At the PBE0 level, orthorhombic In$_{5}$As$_{3}$S$_{3}$ (space group Pmm2) (+3.6% biaxial strain in the (010) plane) shows a calculated band-gap energy of 1.54 eV. According to r2SCAN meta-GGA, Zn3CoN (space group P4/mmm) (+2% uniaxial strain along [001]) has a calculated band-gap energy of 0.00 eV.